DFT results

When orthorhombic Ti3In5 in Pmmm, orthorhombic is calculated with DFT-HSE06, the cell volume is 158.6 Å³ and the number of atoms in the cell is 8.

We ran DFT-PBEsol on triclinic ZnCdSi2P3As in P1, triclinic and found that its unit cell volume is 163.3 Å³ and its number of formula units Z is 1.

We ran DFT-r2SCAN on rhombohedral Ba6MoWO12 in R-3, rhombohedral and found that its unit cell volume (hexagonal axes, 60 atoms) is 1107 Å³.

We ran DFT-PBEsol on monoclinic TaNbAsP in Pc, monoclinic and found that its volume of the conventional unit cell (8 atoms) is 130.3 Å³.